r²SCAN+rVV10 predicts that Al1 Cd1 Ga1 Te4 [I-4] has a formation energy relative to the convex hull of 0.0 meV atom⁻¹, an atomisation energy per atom of 3.09 eV/atom, a density of 5.32 g/cm3 and a formation energy with SOC of -0.490 eV/atom.
PBE0 gives a Lu–N defect pair (Lu_Hf–N_O) in monoclinic hafnium oxide [P21/c] (remark: the host may rearrange around Lu_Hf–N_O(+3)) an association energy (energy released on pairing) for Lu_Hf′ + N_O^•••• -> (Lu_Hf–N_O)^••• of 1.16 eV.
r²SCAN predicts that Zr4GaSnC2 [P-6m2] has a compression modulus of 138 GPa.
r²SCAN gives Ge1 Pt1 Zr1 [Pnma] a ΔEf of -1.08 eV/atom.
r²SCAN+rVV10 predicts that ordered WTe0.5Se1.5 [P3m1] has a W 5d electron count per atom (filled states) of 5.0, a barycentre of the filled part of the W 5d band referenced to the valence band edge Ev of -3.08 eV, a Te 5s electron count per atom (filled states) of 1.8, a barycentre of the filled part of the Te 5s band referenced to the valence band edge Ev of -11.59 eV, a Te 5p electron count per atom (filled states) of 4.1 and a barycentre of the filled part of the Te 5p band referenced to the valence band edge Ev of -3.55 eV.
r²SCAN gives Pd4CuAg3 [I4/mmm] a CIE L* of 81, an a* coordinate in CIELAB color space of 1, a CIELAB b* of 7 and a C* (CIELAB color) of 7.
r²SCAN gives Al4 Co1 Sr1 [Pmma] a N_4d(EF) of Sr in states/(eV·Sr atom) of 0.29, a N_3d(EF) of Co in states/(eV·Co atom) of 0.61 and a N_3p(EF) of Al in states/(eV·Al atom) of 0.26.
r²SCAN gives O 1s in Ba4 In6 O13 [Iba2] (reference: IrO2, in space group 136) a binding energy relative to the valence band maximum of 528.58 eV, a binding energy shift ΔEB of -1.42 eV, an initial-state contribution to the core-level shift of -2.67 eV and a final-state screening contribution to the chemical shift of 1.24 eV.